DFT results

Calculations on BaCuP [P6₃/mmc, #194] with r2SCAN yield an elastic constant (C11) of 125 GPa, an elastic constant (C12) of 32.8 GPa, an elastic constant (C13) of 35.8 GPa, an elastic constant (C33) of 113 GPa and an elastic constant (C44) of 35.9 GPa.
Calculations on AgCu₄(AsO₄)₃ [C2/c, #15] with r2SCAN yield a shear modulus of 36.6 GPa, a Young's modulus of 96.8 GPa, a Poisson ratio of 0.32, a density of 5.33 g/cm³, a hydrostatic bulk modulus of 74.1 GPa and a universal anisotropy index of 2.3.
Calculations on the junction between InₓGa₁₋ₓAs (x = 0.375) and AlAs, strained to In₀.₂₅Al₀.₇₅As (001) with HSE06 + spin-orbit coupling yield an electron barrier from the first layer into the second of 0.512 eV, a hole barrier from the first layer into the second of 0.548 eV, a theoretical first layer's gap of 0.764 eV and a theoretical second layer's gap of 1.82 eV.
Calculations on the Sc₂NiGa(110) surface [Fm3̄m, #225] with r2SCAN yield a surface energy of 1.27 J/m².
Calculations on a strontium-for-silver substitution in Ag₁₀Si₃S₁₁ [P1̄, #2] (site 2i at 0.39 0.97 0.3) with r2SCAN with HSE06 band edges (remark: further charges may be stable) yield a transition level above valence band (+1/0) of 1.99 eV and a transition level below conduction band (+1/0) of 0.02 eV.
Calculations on zirconium nitride chloride [Pmmn, #59] with r2SCAN+rVV10 yield a layer strain when freed of 0.0 %, a layer spacing in the crystal of 8.09 Å and a shortest contact between layers of 3.66 Å.
Calculations on RbTeSe [C2, #5] with r2SCAN+rVV10 yield an energy above hull of 73 meV/atom, a cohesive energy of 2.77 eV/atom, a density of 4.18 g/cm³ and a formation energy with spin-orbit coupling of -0.753 eV/atom.
With r2SCAN, we obtain for YPb₂NbO₆ [C2/m, #12] a lowest optical phonon at the zone centre (negative if imaginary) of -59.53 cm⁻¹, a mean electronic relative permittivity of 5.914 and a long-wavelength refractive index (mean over directions) of 2.432.
Calculations on electron transport in strontium fluoroberyllate [P2₁/c, #14] with HSE06 + spin-orbit coupling yield a Seebeck coefficient at 300 K (doping 1e+18 per cm³) of -414 μV/K, a Seebeck coefficient at 300 K (doping 1e+19 per cm³) of -222 μV/K and a Seebeck coefficient at 300 K (doping 1e+20 per cm³) of -73 μV/K.
Calculations on ScGeTaO6 [P42nm] (at 600 K) with r2SCAN yield a lattice thermal conductivity (a) of 5.4 W/(m K), a lattice thermal conductivity (b) of 5.4 W/(m K) and a lattice thermal conductivity (c) of 4.6 W/(m K).
Calculations on ScZn₂GaAl [Imm2, #44] with HSE06 yield an energy of formation of -0.33 eV per atom.
Calculations on Ca₂CoIrO₆ [P2₁/c, #14] with r2SCAN+U yield a shear modulus of 65.4 GPa, a Young's modulus of 171 GPa, a Poisson ratio of 0.31, a density of 6.18 g/cm³, a hydrostatic bulk modulus of 151 GPa and a universal anisotropy index of 0.13.